At the HSE06 + spin-orbit coupling level, holes in disodium disulfate (P-1) (remark: The holes are so heavy that they may hop rather than move in bands, which the calculation assumes) shows an absolute Seebeck coefficient S(T = 600 K) at doping level N = 1e+18 cm⁻³ of 776 μV K⁻¹, an absolute Seebeck coefficient S(T = 600 K) at doping level N = 1e+19 cm⁻³ of 577 μV K⁻¹, an absolute Seebeck coefficient S(T = 600 K) at doping level N = 1e+20 cm⁻³ of 379 μV K⁻¹ and an absolute Seebeck coefficient S(T = 600 K) at doping level N = 1e+21 cm⁻³ of 179 μV K⁻¹. At the GGA-PBEsol level, Mn3Ga2Al (Cmmm) (applied [010]–[001] shear of +3%) shows a lowest zone-centre optic mode frequency (negative when imaginary) of 161.1 cm^-1.